Q: What does r²SCAN give for BaMo₂O₅(SeO₃)₂ (No. 36)?
A: The mean atomic volume is 15.5 Å3/atom.

Task: estimate the GGA-PBEsol result for murdochite-type Mg₆MnO₈ (uniaxial strain ε = -1% along [001]).
Answer: largest local magnetic moment (spin contribution) 2.746 Bohr magnetons, MAE (positive for easy axis) 0.000 meV/atom, MAE density (easy axis if positive) -0.003 MJ/m³, E_strain 0.796 meV/atom and uniaxial stress σ (positive in tension) -2.465 GPa

Q: What does r2SCAN+rVV10 give for a tantalum(110) coating on rhombohedral oxyfluoride-type yttrium oxyfluoride (0001) (remark: this method failed a lab check: a work of adhesion's change between two substrates)?
A: The work of separation is 0.62 J/m2, the effective work of adhesion min(W_sep, 2γ_metal) is 0.62 J/m2 and the angle of contact is 142 degrees.

Task: estimate the PBEsol+DMFT at 600 K with a fixed double counting, paramagnetic result for Ti₈C₂N₃ (No. 12).
Answer: band gap of the paramagnetic state from DMFT 0.0 eV, DFT+DMFT mass enhancement factor 1.20, γ per formula unit (DMFT) 18.6 mJ/(mol K²), maximum instantaneous local moment along a single axis (DMFT) 1.55 Bohr magnetons and maximum persistent local magnetic moment along one axis in the paramagnetic state (DMFT) 0.10 Bohr magnetons

Q: What does r2SCAN+U give for CaMn2Si4O12 (P1)?
A: The effective mass of electrons is 15.00 m0.

Q: What does r²SCAN give for Ca₃YPd₄ (No. 123)?
A: The interband contribution to ε_2 at 3 eV is 5.1 and the interband contribution to ε_2 at 5 eV is 5.1.

Q: What does r²SCAN give for Eu₃RuO₇ (No. 63)?
A: The C44 is 62.4 GPa, the C55 is 94.7 GPa and the C66 is 73.2 GPa.

Q: What does HSE give for P substituting for O in melt-quenched amorphous Hf₃₃.₃₃O₆₆.₆₇ (remark: this method failed its lab check; a learned potential made the glass)?
A: The site-to-site spread (1σ) of the (+1/0) transition level above the valence band maximum is 0.51 eV, the site-to-site spread (1σ) of the (0/-1) transition level above the valence band maximum is 0.33 eV and the site-to-site spread (1σ) of the (+1/-1) transition level above the valence band maximum is 0.39 eV.

Task: estimate the GGA-PBEsol result for La substituting for Ba (8-fold site) in Ba₃Mn₂S₆ (No. 69) (1-in-9 replacement).
Answer: lattice parameter a 6.552 Å, cell parameter along the b axis 6.553 Å, cell parameter along the c axis 24.37 Å, mean dopant-site bond length (CN = 8) 2.969 Å and atomic volume change ΔΩ/Ω_0 -1.325 %

Task: estimate the DD-RSH-CAM result for CaCdOSe (P63mc).
Answer: calculated smallest valence-to-conduction band gap at the same k-point 2.752 eV

Task: estimate the r2SCAN+rVV10 result for BSeF (No. 160) (600 K).
Answer: third- to second-order force ratio F_3/F_2 in percent at classical thermal displacements 21

Task: estimate the optB88-vdW result for CoRhPtAl₄ (No. 12).
Answer: N(E) within ~0.4 eV of E_F 0.345 states/eV per atom

Q: What does a fit to the RPA's screening (on r2SCAN's bands) give for α-LiAlO2 (R-3m)?
A: The reciprocal screening length is 1.48 Å⁻¹.

Q: What does r2SCAN+SOC give for a neutral Si antisite on the C site in GeSi₃C (No. 166) (supercell size: 40 atoms)?
A: The N(E) within ~0.4 eV of E_F is 0.050 states/eV per atom.

Q: What does PET-MAD-S 1.6 (machine-learned potential) give for Al₂WMo (No. 99)?
A: The mean atomic volume is 15.3 Å3/atom.

Task: estimate the r²SCAN result for MgTaCoRu (No. 216).
Answer: avg. Bader vol. (Mg) 4.8 Å3, avg. Bader vol. (Ta) 14.8 Å3, avg. Bader vol. (Co) 16.0 Å3 and avg. Bader vol. (Ru) 21.6 Å3

Q: What does r2SCAN + spin-orbit coupling give for p-type conduction in BaCaAs₂ (No. 187) (remark: The undoped crystal's own electrons and holes change the coefficient by 10 μV/K or more up to 10¹⁸ per cm³ at 300 K, up to 10¹⁹ at 600 K and up to 10²⁰ at 900 K, and the second set's often at heavier doping and lower temperature too. Those values, of which some even have their sign reversed, hang on the gap, and on giving electrons and holes the same relaxation time. r2SCAN usually makes a gap too narrow. HSE06 gives these bands a gap of 0.44 eV)?
A: The thermopower S with 1e+18 carriers/cm³ at 300 K is 92 μV/K, the thermopower S with 1e+19 carriers/cm³ at 300 K is 245 μV/K, the thermopower S with 1e+20 carriers/cm³ at 300 K is 98 μV/K and the thermopower S with 1e+21 carriers/cm³ at 300 K is 38 μV/K.

Task: estimate the HSE result for potassium hexafluoromanganate(IV) (No. 225).
Answer: largest magnitude of the magnetisation integrated over one Mn-centred atomic sphere 2.53 Bohr magnetons

Q: What does r²SCAN give for Hf₂SnN MAX phase (No. 194)?
A: The average imaginary part of the interband relative permittivity (800–2500 nm) is 32.

Q: What does r2SCAN+rVV10 give for Na3N (Pm-3m)?
A: The density of states at the Fermi energy is 0.11 per eV per atom.

Task: estimate the r2SCAN + spin-orbit coupling result for RuSi2 (Cmce) (remark: The undoped crystal's own electrons and holes change the coefficient by 10 μV/K or more up to 10¹⁸ per cm³ at 900 K, and the second set's often at heavier doping and lower temperature too. Those values hang on the gap, and on giving electrons and holes the same relaxation time. HSE06 gives these bands a gap of 1.13 eV).
Answer: intrinsic Seebeck coefficient at 600 K 532 μV/K and intrinsic Seebeck coefficient at 900 K 368 μV/K

Q: What does r²SCAN give for Ge substituting for Al complexed with C substituting for N in 2H-aluminum nitride?
A: The pairing energy (C_N[0] + Ge_Al[+1] ⇌ (C_N-Ge_Al)[+1], energy released on pairing) is 0.69 eV, the pairing energy (C_N[−1] + Ge_Al[+1] ⇌ (C_N-Ge_Al)[0], energy released on pairing) is 1.47 eV and the pairing energy (C_N[−1] + Ge_Al[−1] ⇌ (C_N-Ge_Al)[−2], energy released on pairing) is 0.16 eV.

Q: What does GGA-PBEsol give for LaY4Ag (P4/mmm)?
A: The N(E) within ~0.2 eV of E_F is 1.566 states/eV per atom, the arithmetic mean of the Voigt and Reuss shear moduli is 20.88 GPa, the E_VRH is 54.20 GPa, the elastic stiffness constant C11 is 78.61 GPa, the elastic stiffness constant C12 is 19.52 GPa and the elastic stiffness constant C13 is 39.32 GPa.

Q: What does r2SCAN+rVV10 give for CH3NH3InI3 (Pm)?
A: The visible light transmission (VLT) through a 10 nm film is 86 %, the spectral width of the indefinite-permittivity range is 0.36 eV and the average imaginary part of the interband relative permittivity (800–2500 nm) is 0.00.

Q: What does r²SCAN give for Mg₂Cu₃Si (No. 194)?
A: The reflectivity (450 nm) is 64 %, the reflectivity (550 nm) is 63 %, the reflectivity (633 nm) is 57 % and the reflectivity (650 nm) is 57 %.

Task: estimate the r2SCAN+SOC result for TiRh₇ (No. 225) (ε_biax = +2% in the (001) plane).
Answer: calculated VBM–CBM gap 0.00 eV

Task: estimate the r²SCAN result for BiV₃O₉ (No. 20).
Answer: O 2p orbital occupancy per atom 4.8 and O 2p-band center vs. VBM (occupied states) -2.22 eV

Q: What does GGA-PBEsol give for the (100) surface of BaSr2Zn4 (Immm) (11.0 Å film)?
A: The work function φ is 2.96 eV.

Task: estimate the r²SCAN result for Ba2Ag8Se7 (Pmn21).
Answer: conduction-band density-of-states effective mass 0.51 m0, N_C (300 K) 9.2e+18 cm^-3, splitting between the lowest and second-lowest conduction bands 0.17 eV, effective hole mass 0.98 m0, valence-band density-of-states effective mass 1.7 m0 and valence band effective density of states N_v at 300 K 5.7e+19 cm^-3

Q: What does HSE give for the (100) surface of La2O(CN2)2 (C2/c) (ending in N over C, from the bulk band edges)?
A: The surface electron affinity (EA) is 2.71 eV.

Q: What does r²SCAN give for the (118) face of MnFe₂PtB₂ (No. 109)?
A: The surface energy is 2.13 J/m2.

Task: estimate the HSE result for Ge on Si's site next to interstitial N in diamond cubic Si (Fd-3m).
Answer: (+1/0) thermodynamic transition level above the valence band edge 0.51 eV, (+1/0) thermodynamic transition level below the conduction band edge 0.63 eV, (0/−1) thermodynamic transition level above the valence band edge 0.93 eV and (0/−1) thermodynamic transition level below the conduction band edge 0.21 eV